r²SCAN with HSE06 band edges run on CaP [P-62m], Ge on P's site, site 4h at 1/3 2/3 0.2 finished: (+/0) thermodynamic transition level above the valence band edge = 0.15 eV, (+/0) thermodynamic transition level below the conduction band edge = 0.86 eV, (0/−) thermodynamic transition level above the valence band edge = 0.53 eV, (0/−) thermodynamic transition level below the conduction band edge = 0.48 eV
HSE06 hybrid DFT run on KLi4NbO5 [P-1], W on Nb's site finished: (+/0) thermodynamic transition level above the valence band edge = 3.91 eV, (+/0) thermodynamic transition level below the conduction band edge = 1.68 eV, (0/−) thermodynamic transition level above the valence band edge = 4.96 eV, (0/−) thermodynamic transition level below the conduction band edge = 0.63 eV
HSE06 hybrid DFT run on kawazulite (Bi2Te2Se), point defect F_Te (remark: further charges may be stable) finished: (+/0) thermodynamic transition level above the valence band edge = 0.71 eV, (+/0) thermodynamic transition level below the conduction band edge = 0.00 eV
DD-RSH-CAM run on orthorhombic zirconium tungsten phosphate, point defect Zr_i finished: (4+/3+) thermodynamic transition level above the valence band edge = 4.51 eV, (4+/3+) thermodynamic transition level below the conduction band edge = 3.07 eV, (3+/2+) thermodynamic transition level above the valence band edge = 5.19 eV, (3+/2+) thermodynamic transition level below the conduction band edge = 2.38 eV
HSE06 hybrid DFT run on AgZnInSe3 [No. 8], point defect In_Zn finished: (+/0) thermodynamic transition level above the valence band edge = 0.94 eV, (+/0) thermodynamic transition level below the conduction band edge = 0.01 eV
HSE06 hybrid DFT run on Cu2ZnSiSe2S2 [No. 5], point defect N_S (remark: further charges may be stable) finished: (0/−) thermodynamic transition level above the valence band edge = 0.54 eV, (0/−) thermodynamic transition level below the conduction band edge = 1.51 eV
r²SCAN with HSE06 band edges run on praseodymium borate [No. 62], point defect Be_B (remark: 4f levels left out) finished: (0/−) thermodynamic transition level above the valence band edge = 1.33 eV, (0/−) thermodynamic transition level below the conduction band edge = 5.01 eV
r²SCAN with HSE06 band edges run on 2H-AgCoO2 [P63/mmc], interstitial H finished: (+/0) thermodynamic transition level above the valence band edge = 2.15 eV, (+/0) thermodynamic transition level below the conduction band edge = 0.61 eV
r²SCAN with HSE06 band edges run on samarium oxyfluoride [No. 166], point defect F_i (remark: 4f levels left out) finished: (+/−) thermodynamic transition level above the valence band edge = 1.40 eV, (+/−) thermodynamic transition level below the conduction band edge = 4.84 eV
r²SCAN with HSE06 band edges run on lithium orthoniobate [No. 13], point defect H_i (remark: further charges may be stable) finished: (+/−) thermodynamic transition level above the valence band edge = 4.59 eV, (+/−) thermodynamic transition level below the conduction band edge = 0.89 eV
r²SCAN with HSE06 band edges run on MgSiAsP [I212121], P vacancy (remark: further charges may be stable) finished: (3+/+) thermodynamic transition level above the valence band edge = 0.24 eV, (3+/+) thermodynamic transition level below the conduction band edge = 1.65 eV, (+/0) thermodynamic transition level above the valence band edge = 0.85 eV, (+/0) thermodynamic transition level below the conduction band edge = 1.04 eV, (0/−) thermodynamic transition level above the valence band edge = 1.11 eV, (0/−) thermodynamic transition level below the conduction band edge = 0.78 eV
DD-RSH-CAM run on 2H-tungsten disulfide, point defect N_i finished: (0/−) thermodynamic transition level above the valence band edge = 0.82 eV, (0/−) thermodynamic transition level below the conduction band edge = 0.80 eV
DD-RSH-CAM run on BaGe4O9 [P321], interstitial H finished: (+/−) thermodynamic transition level above the valence band edge = 5.98 eV, (+/−) thermodynamic transition level below the conduction band edge = 1.30 eV
r2SCAN meta-GGA run on alpha-tin monoxide [No. 129], In_Sn–In_Sn complex finished: (0/−) thermodynamic transition level above the valence band edge = 0.22 eV, (−/2−) thermodynamic transition level above the valence band edge = 0.38 eV
r²SCAN+rVV10 with HSE06 band edges run on MgZnTeSe [No. 160], point defect Vac_Te finished: (2+/0) thermodynamic transition level above the valence band edge = 1.08 eV, (2+/0) thermodynamic transition level below the conduction band edge = 1.45 eV, (0/−) thermodynamic transition level above the valence band edge = 1.93 eV, (0/−) thermodynamic transition level below the conduction band edge = 0.60 eV, (−/2−) thermodynamic transition level above the valence band edge = 1.95 eV, (−/2−) thermodynamic transition level below the conduction band edge = 0.59 eV
HSE06 hybrid DFT run on AgMgAsO4 [I-4], Ag vacancy (remark: further charges may be stable) finished: (0/−) thermodynamic transition level above the valence band edge = 0.78 eV, (0/−) thermodynamic transition level below the conduction band edge = 2.73 eV
r²SCAN with HSE06 band edges run on AgGeSbO5 [C2/c], V on Sb's site finished: (0/−) thermodynamic transition level above the valence band edge = 1.77 eV
HSE06 hybrid DFT run on PdGeO4 [C2/m], interstitial H (remark: further charges may be stable) finished: (+/0) thermodynamic transition level above the valence band edge = 2.21 eV, (+/0) thermodynamic transition level below the conduction band edge = 0.90 eV
r²SCAN with HSE06 band edges run on BaAgSeF [No. 129], point defect K_Ba finished: (0/−) thermodynamic transition level above the valence band edge = 0.07 eV, (0/−) thermodynamic transition level below the conduction band edge = 2.19 eV
r²SCAN with HSE06 band edges run on Sr2MgH6 [No. 164], point defect Cu_Mg (remark: further charges may be stable) finished: (3+/2+) thermodynamic transition level above the valence band edge = 0.74 eV, (3+/2+) thermodynamic transition level below the conduction band edge = 2.98 eV, (2+/+) thermodynamic transition level above the valence band edge = 0.81 eV, (2+/+) thermodynamic transition level below the conduction band edge = 2.91 eV, (+/−) thermodynamic transition level above the valence band edge = 2.00 eV, (+/−) thermodynamic transition level below the conduction band edge = 1.72 eV
r²SCAN with HSE06 band edges run on Ca3In2Si3O12 garnet, point defect Vac_Si (remark: further charges may be stable) finished: (3+/2+) thermodynamic transition level above the valence band edge = 0.53 eV, (3+/2+) thermodynamic transition level below the conduction band edge = 5.13 eV, (2+/+) thermodynamic transition level above the valence band edge = 1.69 eV, (2+/+) thermodynamic transition level below the conduction band edge = 3.97 eV, (+/0) thermodynamic transition level above the valence band edge = 2.31 eV, (+/0) thermodynamic transition level below the conduction band edge = 3.35 eV
r²SCAN with HSE06 band edges run on Li5La5Si4N12 [No. 117], point defect Mg_Li, multiplicity 2, Wyckoff letter c, fractional position 0, 0.5, 0 (remark: further charges may be stable) finished: (+/0) thermodynamic transition level above the valence band edge = 3.48 eV, (+/0) thermodynamic transition level below the conduction band edge = 0.06 eV
r2SCAN meta-GGA run on amorphous ZnSnO3, point defect C_i, site-averaged (remark: the same calculation in HSE06 failed its lab check; a learned potential made the glass; only 3 of 6 sites gave a value) finished: (0/−) thermodynamic transition level above the valence band edge = 2.25 eV, (−/2−) thermodynamic transition level above the valence band edge = 1.81 eV
DD-RSH-CAM run on SrCa4P8 [C2/m], P vacancy, site 4i at 0.45 0 0.34 finished: (+/0) thermodynamic transition level above the valence band edge = 1.95 eV, (+/0) thermodynamic transition level below the conduction band edge = 0.03 eV